{"formula": "dysprosium arsenide", "sg": "Fm-3m", "xc": "DFT (r2SCAN)", "mean Bader basin volume (Dy) [Å³]": 16.8, "mean Bader basin volume (As) [Å³]": 32.0}
{"formula": "Cs3La2Br9", "sg": "R-3c", "xc": "r2SCAN+rVV10", "mean Bader basin volume (Cs) [Å³]": 40.5, "mean Bader basin volume (La) [Å³]": 21.9, "mean Bader basin volume (Br) [Å³]": 41.3}